compound; space group; method; result
Mg5Se4Te; I-4m2, #119; rVV10; "cell volume 565.3 Å³; number of formula units Z 2"
Hf2TiS3Se3; R3, #146; rVV10; "unit cell volume (hexagonal axes) 626.4 Å³; number of atoms in the cell 27"
MgZn2Sn3O6 (magnesium zinc tin oxide); Fmm2, #42; PBEsol; "cell volume 777.3 Å³; number of formula units Z 4"
Ti-Cu-Al compound TiCu4Al; Cmmm, #65; EAM (force field); unit-cell volume (Z = 2) 166.4 Å³
KGaSe2; I-42d; PBEsol; "volume of the unit cell 452.6 Å³; number of atoms in the cell 16"
LuTaO4 (lutetium tantalum oxide); I4_1/a, #88; r2SCAN; "conventional cell volume (24 atoms) 284.4 Å³; volume per atom 11.85 Å³"
K-Pt-Al compound KPt3Al2; P6/mmm, #191; r2SCAN; "conventional cell volume (Z = 1) 109.5 Å³; volume per atom 18.25 Å³"
beta-Sn3N4; P63/m; HSE06; "volume of the unit cell 231.2 Å³; number of atoms in the cell 14"
C32H16GeI4N8; P-1, #2; r2SCAN+rVV10; volume of the conventional unit cell (61 atoms) 754.6 Å³
wurtzite CdSe; P63mc; PBEsol; "conventional cell volume (Z = 2) 113.0 Å³; volume per atom 28.25 Å³"
LaYSiS5; P4/nmm, #129; r2SCAN+rVV10; "cell volume V 337.9 Å³; number of formula units Z 2"
ordered Hf0.5Zr0.5Se2; R-3m, #166; MACE-MPA-0 (machine-learned potential); "unit cell volume (hexagonal axes) 395.9 Å³; number of atoms in the cell 18"